First-principles data

VCo3GeSi3 [R3]
functional: MACE-MPA-0 (machine-learned potential)
cell volume V (hexagonal axes): 282.9 Å³
number of formula units Z: 3

Ti7N8 [Fmm2, #42]
functional: r2SCAN
cell volume V: 2390 Å³
number of formula units Z: 16

SrMg2AsSb [P3m1]
functional: PET-OMAD-S (machine-learned potential)
cell volume V (Z = 1): 135.1 Å³

ZnNi2O4 [I4_1/a, #88]
functional: r2SCAN
cell volume V: 273.3 Å³
number of formula units Z: 4

Cs2BaSn2S4 [C2/m, #12]
functional: PBEsol
cell volume V (Z = 2): 582.0 Å³

RhCu2Ag2 [C2/m]
functional: OFR2
cell volume V: 140.4 Å³
number of formula units Z: 2
volume per atom: 14.04 Å³

SrMgAu2In2 [P-3m1, #164]
functional: PBEsol
cell volume V: 141.6 Å³
number of formula units Z: 1

InTe [P-6m2]
functional: r2SCAN+D4
cell volume V (8 atoms): 290.4 Å³
volume per atom: 36.30 Å³

Ba3Ca [Fm-3m, #225]
functional: MACE-MPA-0 (machine-learned potential)
cell volume V: 916.0 Å³
number of formula units Z: 4

SrCd4 [I4/mmm, #139]
functional: PET-MAD-S 1.6 (machine-learned potential)
remark: doubtful: it relaxed to a cell whose proportions differ from the given one's by over 8%
cell volume V: 267.9 Å³
number of formula units Z: 2

Ge2AlTaO6 [Pmm2, #25]
functional: HISS
cell volume V (Z = 1): 116.3 Å³

Cd2Zn4Se3Te3 [P3m1, #156]
functional: Stillinger-Weber (force field)
cell volume V: 324.6 Å³
number of formula units Z: 1